First-principles data

- Ca2LaRuO6 (P-1): r2SCAN meta-GGA Cv(50 K) 32 J/(mol K), Cv(100 K) 86 J/(mol K), Cv(200 K) 163 J/(mol K), Cv(298 K) 200 J/(mol K), Cv(600 K) 235 J/(mol K), Cv(1000 K) 244 J/(mol K)
- triclinic Mn5O9F (P1): r²SCAN+U+rVV10 Cv(50 K) 22 J/(mol K), Cv(100 K) 70 J/(mol K), Cv(200 K) 188 J/(mol K), Cv(298 K) 262 J/(mol K), Cv(600 K) 340 J/(mol K), Cv(1000 K) 362 J/(mol K)
- hexagonal LaRu3B2 (P6/mmm): r2SCAN meta-GGA Cv(50 K) 34.8 J/(mol K), Cv(100 K) 73.2 J/(mol K), Cv(200 K) 111.6 J/(mol K), Cv(298 K) 128.4 J/(mol K), Cv(600 K) 143.4 J/(mol K), Cv(1000 K) 147.6 J/(mol K)
- monoclinic PtO2(O2) (C2/m): r²SCAN+rVV10 Cv(50 K) 32.0 J/(mol K), Cv(100 K) 53.0 J/(mol K), Cv(200 K) 77.0 J/(mol K), Cv(298 K) 93.0 J/(mol K), Cv(600 K) 112.0 J/(mol K), Cv(1000 K) 119.0 J/(mol K)
- ZnGaAlTe4 (I-4): r²SCAN+rVV10 Cv(50 K) 72.1 J/(mol K), Cv(100 K) 121.8 J/(mol K), Cv(200 K) 156.1 J/(mol K), Cv(298 K) 165.9 J/(mol K), Cv(600 K) 172.2 J/(mol K), Cv(1000 K) 173.6 J/(mol K)
- trigonal Li2BaMnV2O8 (P-3): r²SCAN+U Cv(50 K) 41 J/(mol K), Cv(100 K) 112 J/(mol K), Cv(200 K) 210 J/(mol K), Cv(298 K) 260 J/(mol K), Cv(600 K) 319 J/(mol K), Cv(1000 K) 337 J/(mol K)
- titanite-type CaSi2O5: r2SCAN meta-GGA Cv(50 K) 7.2 J/(mol K), Cv(100 K) 33.6 J/(mol K), Cv(200 K) 89.6 J/(mol K), Cv(298 K) 126.4 J/(mol K), Cv(600 K) 173.6 J/(mol K), Cv(1000 K) 188.8 J/(mol K)
- CaCu3O4 (Cmmm): r2SCAN meta-GGA Cv(50 K) 28.8 J/(mol K), Cv(100 K) 76.8 J/(mol K), Cv(200 K) 136.0 J/(mol K), Cv(298 K) 163.2 J/(mol K), Cv(600 K) 188.8 J/(mol K), Cv(1000 K) 195.2 J/(mol K)